Computed values

We ran DFT (r2SCAN) on the (001) surface plane of Li₆Ca₃Sn₅ in #71 and found that its adsorption energy of whole NH3 in r2SCAN is -0.83 eV. When the (110) surface plane of epsilon-Fe₅Al₈ is calculated with DFT (r2SCAN), the adsorption energy of whole NH3 in r2SCAN is -0.76 eV.